## trigonal RuNi2Si6 (space group P-3m1)
PBE results
cell volume: 126.5 Å³
number of formula units Z: 1